## TiN(001) on AlF3(11−20) (rhombohedral trifluoride structure)
r²SCAN+rVV10 results
film–substrate separation: 2.07 Å

## WO$_{3}$(010) (monoclinic tungsten trioxide type)/Pd(111) interface
r²SCAN+rVV10 results
film–substrate separation: 1.74 Å

## ScN(001) (rock salt type)/Y(0001) interface
r²SCAN+rVV10 results
film–substrate separation: 2.35 Å

## Al-ended AlB$_{2}$(10$\bar{1}$4) (aluminium diboride type)/Au(001) interface
r²SCAN+rVV10 results
film–substrate separation: 0.64 Å